Formula  Symmetry  Method  Result
TiRuP2O8  Amm2  DFT (PBEsol)  unit-cell volume 353.1 Å³; number of formula units Z 2
CsRb3P2Br10  Pmm2  hybrid DFT (HSE06)  volume of the unit cell (16 atoms) 606.8 Å³
Y-Fe-In compound Y2Fe2In  P2/m  PET-OMat-S (machine-learned potential)  unit-cell volume 104.9 Å³; number of formula units Z 1
Li-Ca-Cd-Sn compound Li4CaCdSn2  R-3m  DFT (PBE)  unit-cell volume (hexagonal axes) 493.2 Å³; number of atoms in the cell 24; volume per atom 20.55 Å³
lanthanum nickel silicide LaNi9Si4  I4/mcm  DFT (r2SCAN)  unit cell volume 690.5 Å³; number of atoms in the cell 56; volume per atom 12.33 Å³
MoP  P63/mmc  DFT (PBEsol)  unit cell volume (8 atoms) 113.2 Å³
Y-Ru-Ni compound Y3RuNi2  P4/mmm  DFT (PBEsol)  unit cell volume (6 atoms) 112.0 Å³
Th-Fe-Sn compound ThFeSn  F-43m  DFT (r2SCAN)  unit cell volume (Z = 4) 292.1 Å³; volume per atom 24.34 Å³
Pb4TeS3  Pm-3m  MACE-MPA-0 (machine-learned potential)  volume of the unit cell 236.6 Å³; number of formula units Z 1
ε-Ti2N  -  DFT (PBEsol)  cell volume 72.26 Å³; number of atoms in the cell 6
ThSi2-type BaGe2  -  DFT (r2SCAN)  volume of the unit cell 338.8 Å³; number of atoms in the cell 12
niobium carbide NbC  F-43m  OFR2  cell volume (8 atoms) 111.8 Å³